DFT results

r2SCAN+SOC run on BaLu2O4 (Fd-3m), electrons finished: Seebeck coefficient at 300 K (doping 1e+18 per cm³) = -380 μV/K, Seebeck coefficient at 300 K (doping 1e+19 per cm³) = -191 μV/K, Seebeck coefficient at 300 K (doping 1e+20 per cm³) = -58 μV/K
r2SCAN+SOC run on Ca₂GeSiN₄ (I4̄, No. 82), electrons finished: Seebeck coefficient at 300 K (doping 1e+18 per cm³) = -372 μV/K, Seebeck coefficient at 300 K (doping 1e+19 per cm³) = -190 μV/K, Seebeck coefficient at 300 K (doping 1e+20 per cm³) = -119 μV/K, Seebeck coefficient at 300 K (doping 1e+21 per cm³) = -113 μV/K
HSE06+SOC run on SrSF (Cmce), electrons finished: Seebeck coefficient at 300 K (doping 1e+18 per cm³) = -748 μV/K, Seebeck coefficient at 300 K (doping 1e+19 per cm³) = -550 μV/K, Seebeck coefficient at 300 K (doping 1e+20 per cm³) = -351 μV/K, Seebeck coefficient at 300 K (doping 1e+21 per cm³) = -147 μV/K
r2SCAN+SOC run on SrSnGeO₅ (C2/c, No. 15), electrons finished: Seebeck coefficient at 300 K (doping 1e+18 per cm³) = -359 μV/K, Seebeck coefficient at 300 K (doping 1e+19 per cm³) = -173 μV/K, Seebeck coefficient at 300 K (doping 1e+20 per cm³) = -50 μV/K